Calculated properties

Within PET-MAD-S 1.6 (machine-learned potential), monoclinic K₃Br₂ClF₆ in C2/m is found to have a highest Gamma-point phonon wavenumber of the calculated cell of 477.1 1/cm and a mixing energy relative to KClF₂ and KBrF₂ in the C2/m structure of 1.751 meV atom⁻¹. Within WC, tetragonal ordered NaAl₀.₅Ga₀.₅Se₂ in I4̄2m is found to have a highest Gamma-point phonon wavenumber of the calculated cell of 368.0 1/cm. Within PET-MAD-S 1.6 (machine-learned potential), orthorhombic ordered Sn₀.₂₅Ge₀.₇₅S₀.₂₅Te₀.₂₅Se₀.₅ in Aem2 is found to have a highest Gamma-point phonon wavenumber of the calculated cell of 249.8 1/cm. Within r²SCAN, CsCl-type RuSi in Pm3̄m is found to have a highest Gamma-point phonon wavenumber of the calculated cell of 320.9 1/cm, an isotropic Poisson ratio (VRH) of 0.317, a longitudinal acoustic velocity (polycrystalline average) of 7.087 km s⁻¹, a S-wave velocity of the polycrystalline material of 3.669 km s⁻¹ and a θ_D from the mean sound velocity of 528.3 K.